First-principles data

According to r2SCAN+rVV10, Cs4ZnSb2 (#166) has an EFG V_zz (Zn) of -14.3 ×10²¹ V/m², a zinc electric field gradient (EFG) asymmetry parameter of 0.00, a Zn quadrupolar coupling magnitude of 42.0 MHz, a highest zero-field quadrupole resonance frequency of the Zn nuclei of 12.6 MHz, an EFG V_zz (Sb) of 10.3 ×10²¹ V/m² and an antimony electric field gradient (EFG) asymmetry parameter of 0.00.
According to r2SCAN meta-GGA, BaYNiS3 (Cmcm) has a largest sphere-integrated spin magnetisation of 0.87 μ_B.
At the r2SCAN meta-GGA level, Li4SrSi2S2 (#164) shows a ρ of 2.30 g cm⁻³, an energy relative to the most stable decomposition products of 76 meV atom⁻¹ and a cohesive energy of 3.68 eV per atom.
At the HSE06 hybrid DFT level, CsRbCd2P2 (#99) (-0.8% (001) biaxial strain) shows a calculated E_g of 1.15 eV.
At the r2SCAN meta-GGA level, K2(HF)4(HF2)F (#14) shows a formation energy relative to the convex hull of 0.0 meV atom⁻¹, a cohesive energy of 3.53 eV per atom and a ρ of 2.17 g cm⁻³.
At the r2SCAN meta-GGA level, niobium monoarsenide (#109) shows a mean coefficient of linear thermal expansion at 1000 K of 7.2 ppm/K and a mean coefficient of linear thermal expansion at 1300 K of 7.3 ppm/K.
According to r2SCAN meta-GGA, SrLa2IrO6 (#14) has a V/N of 14.6 Å³ per atom.
At the r2SCAN meta-GGA level, V4InC2S (#187) shows a modulus of elasticity in shear of 114 GPa, an E of 282 GPa, a Poisson's ratio (μ) of 0.24, a ρ of 6.37 g cm⁻³ and a B of 178 GPa.